Simulation summary

1. PbGd2F8 (C2/m): r2SCAN first-neighbor distance r(Gd–F) 2.28 Å, first-neighbor distance r(Pb–F) 2.57 Å